DFT results

formula & symmetry & functional & ΔE_f [eV per atom] \\
\hline
MoCuO2 & R-3m, No. 166 & r²SCAN & -1.3 \\
Pd2MgAs & Pnma, No. 62 & r²SCAN & -0.6 \\
LiCa2Rh2 & Immm & r²SCAN & -0.3 \\
Al3CuSe & P-3m1, No. 164 & r²SCAN & -0.3 \\